| compound | space group | theory | unit cell volume [Å³] | number of atoms in the cell |
|---|---|---|---|---|
| BaMgSbF | P4/nmm | r2SCAN | 208.6 | 8 |
| antimonyl chloride | Pnma | r²SCAN+D4 | 292.9 | 12 |